We ran r²SCAN on La2Ir5AlB2 in P4/mbm and found that its Al quadrupolar coupling magnitude is 6.43 MHz and its highest pure quadrupole resonance frequency of aluminum is 1.93 MHz.
When tetragonal HgAgCs2F6 in No. 139 is calculated with HSE06, the calculated electronic band gap is 2.24 eV.